Computed values

When Pt2Si (112) on a BaSnO3 (100) substrate is calculated with r²SCAN+rVV10, the shortest interatomic distance across the interface is 1.77 Å and the interfacial dipole shift is 0.739 eV.
When rhombohedral Ga2O3 (10-11) on a BeO (10-10) substrate is calculated with r²SCAN+rVV10, the shortest interatomic distance across the interface is 1.62 Å.
When Ti2AlN (0001) on a ZnSnSb2 (110) substrate is calculated with r²SCAN+rVV10, the shortest interatomic distance across the interface is 2.64 Å and the interfacial dipole shift is 0.44 eV.
When Fm-3m Pd(110) on F-43m BP(110) is calculated with r²SCAN+rVV10, the shortest interatomic distance across the interface is 2.10 Å and the interfacial dipole shift is -0.59 eV.